Calculations on CdZnTeSe (R3m, rhombohedral) with r2SCAN+rVV10 yield a bulk modulus K of 53 GPa.
With r2SCAN meta-GGA, we obtain for ZrCuSiAs-type LaZnAsO a bulk modulus K of 75 GPa.
Calculations on LaMg₁₁Al (C2/m, monoclinic) with r2SCAN meta-GGA yield a bulk modulus K of 43 GPa.
Calculations on Fe₇Ni₂ (P3̄1m, trigonal) with MACE-MPA-0 (machine-learned potential) yield a bulk modulus K of 131 GPa.
Calculations on orthorhombic LaVO₃ with r2SCAN meta-GGA yield a bulk modulus K of 178 GPa.
Calculations on NdZrSb (I4/mmm, tetragonal) with r2SCAN+rVV10 yield a bulk modulus K of 81 GPa.
Calculations on SrLaAlO₄ (I4mm, tetragonal) with r2SCAN meta-GGA yield a bulk modulus K of 161 GPa.
With HISS, we obtain for TaRuFeAl (F-43m) a bulk modulus K of 260 GPa.
With PET-OMat-S (machine-learned potential), we obtain for Sc₂HfAg (P4/mmm, tetragonal) a bulk modulus K of 72 GPa.
Calculations on Cu2NiSiO5 (C2/m) with r2SCAN+U yield a bulk modulus K of 132 GPa.
With r2SCAN+rVV10, we obtain for C₂₈H₈F₁₀S₄ (P1̄, triclinic) a bulk modulus K of 17 GPa.
Calculations on Mn₃Co₂₀B₆ (Fm3̄m, cubic) with r2SCAN meta-GGA yield a bulk modulus K of 204 GPa.
Calculations on ZnGa₂Te₃S (P1, triclinic) with r2SCAN+rVV10 yield a bulk modulus K of 40 GPa.
Calculations on Y₂ScPd₃ (P3̄m1, trigonal) with r2SCAN meta-GGA yield a bulk modulus K of 101 GPa.
Calculations on CaAgAsO₄ (Cmcm, orthorhombic) with r2SCAN meta-GGA yield a bulk modulus K of 96 GPa.
With r2SCAN meta-GGA, we obtain for RbNaTiO₃ (C2/c, monoclinic) a bulk modulus K of 68 GPa.